Computed values

r²SCAN+U run on CoF6SrZn in P-31c finished: net moment = 0.33 μB/atom
BLYP run on Ca2HfO4 in I4/mmm finished: lowest optical phonon at the zone centre (negative if imaginary) = -120.6 cm⁻¹
r²SCAN+rVV10 run on C12H9NO4S2 in P-1 finished: energy above hull = 294 meV/atom, cohesive energy = 5.05 eV/atom, density = 1.70 g/cm³
r²SCAN+rVV10 run on La2PuTe6Tl3 in C2/m finished: energy above hull = 0.0 meV/atom, cohesive energy = 4.08 eV/atom, density = 7.16 g/cm³, formation energy with spin-orbit coupling = -1.183 eV/atom
r2SCAN meta-GGA run on Au2Ca3Mg2P4 in P-3m1 finished: nearest neighbours (Au–P) = 2.46 Å, nearest neighbours (Mg–P) = 2.57 Å, nearest neighbours (Ca–P) = 3.03 Å, nearest neighbours (Ca–Au) = 3.15 Å
r²SCAN+rVV10 run on Fm-3m VH2(110) on P42/mnm GeO2(110) finished: shortest distance across = 1.94 Å, interface dipole = -2.42 eV
r2SCAN meta-GGA run on Al4Ir5Si2 in P-3m1 finished: energy of formation = -0.85 eV/atom
r2SCAN meta-GGA run on GaMg3N3 in C2/m finished: net moment = 0.00 μB/atom
r2SCAN meta-GGA run on Au3Ba2Ga4In in P-4m2 finished: unscreened plasma energy of free electrons = 4.49 eV, least unscreened plasma energy over polarisations = 3.40 eV, lowest plasmon = 11.05 eV, plasmonic quality −ε1/ε2 at 633 nm = 0.29, sunlight absorbed by an opaque piece = 38 %, daylight through a 10 nm film = 28 %
r²SCAN+rVV10 run on amorphous Hf42Si24Zr23Al11 oxide (remark: a learned potential made the glass) finished: harmonic heat capacity (100 K) = 0.148 J/(g K), harmonic heat capacity (150 K) = 0.228 J/(g K), harmonic heat capacity (200 K) = 0.292 J/(g K), harmonic heat capacity (250 K) = 0.341 J/(g K), harmonic heat capacity (300 K) = 0.380 J/(g K), harmonic heat capacity (400 K) = 0.432 J/(g K)
r²SCAN+rVV10 run on FrAu2As in Cmcm finished: energy of formation = -0.35 eV/atom
DFT (PBEsol) run on ordered LiMg0.5Cd0.5As in P-4m2 finished: lowest optical phonon at the zone centre (negative if imaginary) = 81.89 cm⁻¹
r2SCAN meta-GGA run on MgGa2O2 in P3m1 finished: net moment = 0.00 μB/atom
r2SCAN meta-GGA run on Al3PdSi2Y3 in P-62m finished: bulk modulus = 100 GPa
r2SCAN meta-GGA run on Na3O8Rh3Sn in R-3m finished: energy of formation = -1.41 eV/atom
DFT (PBEsol) run on FFeO3Sr2 in I4mm, Ru(Fe), 1 in 4 finished: net spin moment of the cell = 4 μB, largest spin moment on one atom = 3.341 μB
r²SCAN+rVV10 run on non-crystalline Al0.45Si0.35Ti0.13Ba0.07Ox (remark: a learned potential made the glass) finished: harmonic heat capacity (100 K) = 0.239 J/(g K), harmonic heat capacity (150 K) = 0.376 J/(g K), harmonic heat capacity (200 K) = 0.492 J/(g K), harmonic heat capacity (250 K) = 0.588 J/(g K), harmonic heat capacity (300 K) = 0.665 J/(g K), harmonic heat capacity (400 K) = 0.777 J/(g K)
PET-OMat-S (machine-learned potential) run on Cr2N5TiW2 in P3m1, P3m1 order with 5% unlike pairs finished: energy of formation = -0.68 eV/atom
r2SCAN meta-GGA run on CGe2Mo2Y2 in C2/m finished: resistivity times mean free path along worst axis = 44.3 ×10⁻¹⁶ Ω m²
HSE06 hybrid DFT run on C17H15CdNO6 in C2/c, V(H), site 8f at 0.14 0.41 0.91 finished: transition level above valence band (+1/0) = 1.66 eV, transition level below conduction band (+1/0) = 2.62 eV
DFT (PBEsol) run on rhombohedral FNdO, (0001) surface, 13.0 Å film (remark: doubtful: the run may have ended in a false, metastable or unconverged electronic or spin state) finished: surface ionization energy = 4.09 eV
r2SCAN meta-GGA run on Ag3Sn in I4/mmm, (001) surface, ending in AgSn over 2 Ag finished: work function = 4.45 eV
r²SCAN+rVV10 with HSE06 band edges run on CuIn3P2Te2 in P-4m2, V(P), in the growth that favours it most finished: formation energy with Fermi level at valence band top (charge -1) = 2.75 eV, formation energy with Fermi level at valence band top (charge -2) = 3.90 eV, formation energy with Fermi level at valence band top (charge -3) = 5.12 eV
r²SCAN with HSE06 band edges run on Ba3CdTa2O9 in P-3m1, N on O's site, site 3e at 0.5 0 0 (remark: further charges may be stable) finished: emission width at 300 K (electron capture at charge 0) = 0.67 eV